Calculated properties

Crystal  Symmetry  Method  Result
LuYIr6C4  P6/mmm  DFT (PBE)  volume of the conventional unit cell (Z = 1) 156.9 Å³
triclinic C10H12O3  P-1  r2SCAN+rVV10  volume of the unit cell (Z = 2) 415.5 Å³
epsilon-tantalum mononitride  P-62m  SCAN  cell volume V (Z = 3) 67.63 Å³
triclinic Mn4O9Sb2  P-1  r2SCAN+U  unit-cell volume 357.3 Å³; number of atoms in the cell 30; volume per atom 11.91 Å³
rhombohedral AsBaBiO6Sr  R3  DFT (PBEsol)  cell volume V (hexagonal axes, Z = 3) 419.3 Å³
Au3Ag3Sn2  Amm2  MACE-MPA-0 (machine-learned potential)  volume of the conventional unit cell 313.4 Å³; number of atoms in the cell 16
ScCr4C4  I4/m  SevenNet-0 (machine-learned potential)  unit cell volume 183.0 Å³; number of atoms in the cell 18
rhombohedral H2ILa  R-3m  r2SCAN+rVV10  volume of the unit cell (hexagonal axes) 498.2 Å³; number of formula units Z 6; volume per atom 20.76 Å³
tetragonal CaGa6Pd  P4/mmm  r2SCAN meta-GGA  cell volume V 150.1 Å³; number of formula units Z 1
cubic barium metatantalate (BaTa2O6)  Fm-3m  r2SCAN meta-GGA  unit-cell volume (36 atoms) 507.6 Å³
NbAl4  R-3m  r2SCAN meta-GGA  unit cell volume (hexagonal axes) 250.6 Å³; number of formula units Z 3
monoclinic BaCd3O6Sr2  C2  r2SCAN+rVV10  volume of the unit cell 430.1 Å³; number of formula units Z 2